Simulation summary

| Compound | Symmetry | Functional | Electron-phonon mass enhancement parameter λ at the r2SCAN level |
|---|---|---|---|
| monoclinic Th5Rh2 | C2/c, #15 | linear response in r2SCAN | 0.88 |